Calculated properties

formula, symmetry, method, result
Al4B2N2As3P, P1, DFT-r2SCAN, unit cell volume (12 atoms) 178.5 Å³
Hg3PbS4, P-43m, MS1, unit cell volume 227.7 Å³; number of atoms in the cell 8
Hf3ZrO8, Amm2, DFT-PBEsol, unit cell volume 260.5 Å³; number of formula units Z 2; volume per atom 10.86 Å³
Na3H2F, I4/mmm, DFT-HSE06, unit cell volume (Z = 2) 159.5 Å³; volume per atom 13.29 Å³